Calculated properties

DFT (r2SCAN) gives Cs2CuF8 (C2/m, No. 12) a m*h,b of 22 m0 and an effective mass of holes at an angle of 17° to [101] of 24 m0.
r²SCAN+rVV10 predicts that O2PtRb4 (R-3m, No. 166) has a hole effective mass in the ab plane of 17 m0 and a hole effective mass along [001] of 25 m0.
DFT (r2SCAN) gives CrCuS3Sr (P21/m, No. 11) a m*h,b of 0.42 m0 and a hole effective mass mh* at 6° from the (100) normal of 6.6 m0.
r²SCAN+rVV10 predicts that C15H12Br2O (Cc, No. 9) has a hole effective mass mh* at 11° from the (100) normal of 8.9 m0 and a m*h,b of 11 m0.
DFT (r2SCAN) predicts that CaGe3Se4 (Pm, No. 6) has a valence-band hole effective mass at an angle of 9° to a of 0.17 m0, a m*h,b of 0.40 m0 and a mh at 9° to the (001) plane normal of 0.42 m0.
r²SCAN+U gives Y2NiRhO6 (C2/m) a valence-band hole effective mass at an angle of 10° to a of 4.0 m0, a mh at 10° to the (001) plane normal of 4.8 m0 and a m*h,b of 5.5 m0.
DFT (r2SCAN) gives La2AmO5 (C2/c) a hole effective mass mh* at 17° from [001] of 5.2 m0, a hole effective mass mh* at 17° from the (100) normal of 19 m0 and a m*h,b of 25 m0.
r²SCAN+rVV10 gives C4H9Br3FMnN (P21) a hole effective mass along the a axis of 2.8 m0 and a m*h,b of 10 m0.